Calculated properties

RbHoS2 (R-3m) was studied in PBEsol (remark: not the ground state), where its volume of the unit cell (hexagonal axes) equals 315.0 Å³ and its number of formula units Z equals 3. Within rev-vdW-DF2, Mo4S3Te4Se (Pm) is found to have a cell volume V (12 atoms) of 264.6 Å³. Within MACE-MPA-0 (machine-learned potential), Sc3CuNi2 (P4/mmm) is found to have a cell volume (6 atoms) of 98.44 Å³. Within r²SCAN, PdPtP4 (P2_1/c) is found to have a cell volume (12 atoms) of 188.4 Å³. EuCrSi3 (P6_3mc) was studied in PBE+U, where its volume of the conventional unit cell equals 173.4 Å³ and its number of atoms in the cell equals 10. FeCo4Mn (P3m1) was studied in SevenNet-l3i5 (machine-learned potential), where its unit-cell volume (6 atoms) equals 63.02 Å³. Within PBEsol, CsErSe3S (Aem2) (remark: not the ground state) is found to have a cell volume V (Z = 4) of 654.0 Å³ and a volume per atom of 27.25 Å³. Within SevenNet-l3i5 (machine-learned potential), ScTaB2 (Amm2) is found to have a conventional cell volume (8 atoms) of 98.47 Å³. BaSrHf2O6 (Amm2) was studied in PBEsol, where its unit cell volume (20 atoms) equals 282.1 Å³ and its volume per atom equals 14.10 Å³. Lu2ScIr2 (R-3) was studied in r²SCAN, where its cell volume (hexagonal axes) equals 945.0 Å³ and its number of atoms in the cell equals 45. Within r²SCAN+rVV10, cubic lithium nitride is found to have a volume of the unit cell of 121.6 Å³, a number of atoms in the cell of 16 and a volume per atom of 7.600 Å³. scheelite-type zirconium germanate was studied in PBE, where its unit cell volume (Z = 4) equals 257.7 Å³ and its volume per atom equals 10.74 Å³. Y4AgZn3 (R-3m) was studied in r²SCAN+rVV10, where its volume of the conventional unit cell (hexagonal axes) equals 543.4 Å³ and its number of atoms in the cell equals 24. Within r²SCAN, LaPd2B2C (I4/mmm) is found to have a conventional cell volume (12 atoms) of 161.4 Å³. Au7CdAl2 (P2_1) was studied in r²SCAN, where its volume of the unit cell (Z = 2) equals 357.2 Å³. Within LDA, cubic potassium aluminate is found to have a unit cell volume (32 atoms) of 502.6 Å³ and a volume per atom of 15.71 Å³. Within PBEsol, copper germanium telluride (Cu2GeTe3) (Imm2) is found to have a unit cell volume (12 atoms) of 314.2 Å³. Within r²SCAN, Nb2CoPt5 (Amm2) is found to have a conventional cell volume of 243.7 Å³, a number of atoms in the cell of 16 and a volume per atom of 15.23 Å³. Within PBE, ZrPtSi (Pnma) is found to have a unit cell volume (Z = 4) of 198.6 Å³. BaIn2Sb (P4mm) was studied in PBEsol, where its unit cell volume equals 128.8 Å³ and its number of atoms in the cell equals 4. AuGa6Br6Cl5 (P1) was studied in r²SCAN+rVV10, where its unit cell volume equals 525.8 Å³ and its number of formula units Z equals 1. GeSi (Iba2) was studied in HSE06, where its volume of the conventional unit cell (16 atoms) equals 311.7 Å³. Within r²SCAN, Cs2InAlO4 (I-4) is found to have a unit cell volume of 303.4 Å³ and a number of atoms in the cell of 16. Within r²SCAN, Ca3Mn2O5 (Immm) is found to have a conventional cell volume (Z = 2) of 247.7 Å³ and a volume per atom of 12.39 Å³.